r²SCAN predicts that Sr<sub>2</sub>RhPd<sub>3</sub>Sn<sub>4</sub> (P-4m2) has a DOS at the Fermi level (SOC included) of 0.56 per eV per atom. r²SCAN predicts that Y<sub>5</sub>IrAu<sub>2</sub> (Pbam) has a DOS at the Fermi level (SOC included) of 0.71 per eV per atom.